Simulation summary

Na<sub>2</sub>PbHf<sub>3</sub>O<sub>8</sub> (space group R3m) was studied in r2SCAN + SOC, where its r2SCAN band gap with spin-orbit coupling equals 3.60 eV.
blödite-type Na<sub>2</sub>Cd(SO<sub>4</sub>)<sub>2</sub>·4H<sub>2</sub>O was studied in r2SCAN + SOC, where its r2SCAN band gap with spin-orbit coupling equals 5.10 eV.